First-principles data

1. triclinic C₃₄H₂₀N₂O₈ (P1̄, #2): r2SCAN+rVV10 shifted to the HSE06 gap long-wavelength limit of the optical refractive index n∞ 1.96, high-frequency dielectric constant ε∞ 3.86, n at 589 nm 2.14, birefringence in the long-wavelength limit 0.577, Δn(589 nm) 1.187, photon energy at which the direct absorption coefficient reaches 1 μm⁻¹ 1.57 eV
2. triclinic C₁₅H₁₃MnNO₅ (P1̄, #2): r2SCAN+rVV10 shifted to the HSE06 gap long-wavelength limit of the optical refractive index n∞ 1.77, high-frequency dielectric constant ε∞ 3.15, n at 589 nm 1.86, birefringence in the long-wavelength limit 0.158, Δn(589 nm) 0.229, photon energy at which the direct absorption coefficient reaches 1 μm⁻¹ 2.64 eV
3. monoclinic Fe₂OF₃ (Cm, #8): r2SCAN+U shifted to the HSE06 gap long-wavelength limit of the optical refractive index n∞ 1.86, high-frequency dielectric constant ε∞ 3.47, n at 589 nm 1.88, birefringence in the long-wavelength limit 0.295, Δn(589 nm) 0.384, photon energy at which the direct absorption coefficient reaches 1 μm⁻¹ 1.62 eV
4. monoclinic Rb₂PbP₂O₇ (C2/c, #15): r2SCAN shifted to the HSE06 gap long-wavelength limit of the optical refractive index n∞ 1.69, high-frequency dielectric constant ε∞ 2.86, n at 589 nm 1.71, birefringence in the long-wavelength limit 0.020, Δn(589 nm) 0.021, Abbe value 47
5. orthorhombic BiCuPdS₃ (P2₁2₁2₁, #19): r2SCAN shifted to the HSE06 gap long-wavelength limit of the optical refractive index n∞ 3.82, high-frequency dielectric constant ε∞ 14.6, n at 589 nm 4.76, birefringence in the long-wavelength limit 0.372, Δn(589 nm) 1.119, photon energy at which the direct absorption coefficient reaches 1 μm⁻¹ 1.45 eV
6. tetragonal BiAlO₃ (I4/mcm, #140): r2SCAN shifted to the HSE06 gap + SOC long-wavelength limit of the optical refractive index n∞ 2.61, high-frequency dielectric constant ε∞ 6.82, n at 589 nm 2.88, birefringence in the long-wavelength limit 0.020, Δn(589 nm) 0.092, photon energy at which the direct absorption coefficient reaches 1 μm⁻¹ 2.25 eV
7. monoclinic Mg₄Mn₅Te₃O₁₈ (C2/c, #15): r2SCAN+U shifted to the HSE06 gap long-wavelength limit of the optical refractive index n∞ 1.86, high-frequency dielectric constant ε∞ 3.46, n at 589 nm 1.90, birefringence in the long-wavelength limit 0.022, Δn(589 nm) 0.028, photon energy at which the direct absorption coefficient reaches 1 μm⁻¹ 3.34 eV
8. trigonal BaV₂SiO₈ (P3̄, #147): r2SCAN shifted to the HSE06 gap long-wavelength limit of the optical refractive index n∞ 1.96, high-frequency dielectric constant ε∞ 3.83, n at 589 nm 2.01, birefringence in the long-wavelength limit 0.036, Δn(589 nm) 0.036, Abbe value 27